formula  symmetry  theory  result
RuPd4  I4/m  r²SCAN + spin-orbit coupling  orbital moments (spins along c, Pd) 0.015 μB
TaNi₄Ir  F4̄3m  r²SCAN + spin-orbit coupling  orbital moments (spins along a, Ta) 0.003 μB; orbital moments (spins along a, Ni) 0.010 μB; orbital moments (spins along a, Ir) 0.075 μB
LaCo₅Zn₇  Imm2  r²SCAN + spin-orbit coupling  orbital moments (spins along a, La) -0.004 μB
CoNi2  C2/c  r²SCAN + spin-orbit coupling  orbital moments (spins along b, Co) 0.077 μB
LaCoZn2  Cmcm  r²SCAN + spin-orbit coupling  orbital moments (spins along c, La) -0.002 μB; orbital moments (spins along c, Co) 0.053 μB
WFe4Ru  F-43m  r²SCAN + spin-orbit coupling  orbital moments (spins along a, W) -0.059 μB; orbital moments (spins along a, Fe) 0.098 μB; orbital moments (spins along a, Ru) 0.079 μB
HfCo₄Sn  F4̄3m  r²SCAN + spin-orbit coupling  orbital moments (spins along a, Hf) -0.027 μB; orbital moments (spins along a, Co) 0.089 μB; orbital moments (spins along a, Sn) -0.003 μB
CoNbTe2  Cmce  r²SCAN + spin-orbit coupling  orbital moments (spins along b, Co) 0.062 μB; orbital moments (spins along b, Nb) -0.005 μB; orbital moments (spins along c, Co) 0.050 μB; orbital moments (spins along c, Nb) -0.002 μB
Ni₄PtAl  C2/m  r²SCAN + spin-orbit coupling  orbital moments (spins along b, Pt) 0.054 μB
Cu2NiSe2  Ibam  r²SCAN + spin-orbit coupling  orbital moments (spins along b, Cu) 0.004 μB; orbital moments (spins along b, Ni) 0.053 μB; orbital moments (spins along c, Cu) 0.002 μB; orbital moments (spins along c, Ni) 0.039 μB
Cr2SeSCl2  Pmm2  r²SCAN + spin-orbit coupling  orbital moments (spins along a, Se) 0.004 μB
HfTi₃Mn₂  P4/mmm  r²SCAN + spin-orbit coupling  orbital moments (spins along a, Hf) -0.010 μB
TaVMn₂Fe₂Ge₂  P4̄m2  r²SCAN + spin-orbit coupling  orbital moments (spins along c, Ta) 0.000 μB; orbital moments (spins along c, V) -0.016 μB; orbital moments (spins along c, Fe) 0.057 μB; orbital moments (spins along a, Ta) -0.044 μB; orbital moments (spins along a, V) -0.029 μB
Hf6FeIn2  P-62m  r²SCAN + spin-orbit coupling  orbital moments (spins along [120], Fe) 0.030 μB
Co₂VIn  P4/mmm  r²SCAN + spin-orbit coupling  orbital moments (spins along c, Co) 0.047 μB; orbital moments (spins along c, V) -0.003 μB; orbital moments (spins along a, Co) 0.048 μB; orbital moments (spins along a, V) -0.006 μB
Rb₂NiCo₂S₄  Fmmm  r²SCAN + spin-orbit coupling  orbital moments (spins along b, Co) 0.013 μB; orbital moments (spins along a, Co) 0.026 μB